Computed values

According to r2SCAN+rVV10, Sr2CaGaO (space group P4/mmm) has an ε_1 at 633 nm of 4.5 and an imaginary part of the dielectric constant at a wavelength of 633 nm of 9.8.
At the r2SCAN level, Nb3W2Mo2 (space group P-1) shows a K_0 of 241 GPa.
According to r2SCAN+rVV10, tetragonal silver(I) iodide has an EFG V_zz (Ag) of -2.04 ×10²¹ V/m², a quadrupole asymmetry parameter for silver of 0.00, an EFG V_zz (I) of 16.6 ×10²¹ V/m², a quadrupole asymmetry parameter for iodine of 0.00, an abs(C_Q) for I of 277 MHz and a maximum iodine nuclear quadrupole resonance (NQR) frequency of 83.0 MHz.
At the r2SCAN+rVV10 level, amorphous Si95H5 at 2.243 g/cm³ (remark: a learned potential made the glass) shows a harmonic c_V at 500 K of 0.846 J/g·K and a harmonic c_V at 600 K of 0.869 J/g·K.
At the r2SCAN+U+rVV10 level, the mercury manganese titanium iodide HgMnTiI6 (space group P312) shows an absolute value of the spin moment μ_S at the Mn site (SOC included) of 4.58 μB and an absolute value of the spin moment μ_S at the Ti site (SOC included) of 1.56 μB.
At the r2SCAN level, La2Si3O9 (space group C2/m) shows a b-axis hole effective mass of 2.2 mₑ and a m*_h,a of 4.6 mₑ.
At the r2SCAN level, the Sc-Ni-Zn compound Sc2Ni2Zn (space group Immm) shows an ε″ (interband, 3 eV) of 15 and an ε″ (interband, 5 eV) of 6.5.
According to r2SCAN, indium beta-alumina (InAl11O17) has an atomic volume of 10.7 Å3/atom.